compound & space group & functional & result \\
\hline
BaScMgSn₂ & #119 & r²SCAN & modulus of the scandium nuclear quadrupole coupling e²Qq/h 4.99 MHz; highest pure quadrupole resonance frequency of scandium 1.07 MHz; Mg-site V_zz 0.68 ×10²¹ V/m²; Mg-site field-gradient asymmetry parameter 0.00; modulus of the magnesium nuclear quadrupole coupling e²Qq/h 3.27 MHz; highest pure quadrupole resonance frequency of magnesium 0.982 MHz \\
LiMg₆ScO₈ & #123 & r²SCAN & modulus of the scandium nuclear quadrupole coupling e²Qq/h 8.14 MHz; highest pure quadrupole resonance frequency of scandium 1.74 MHz \\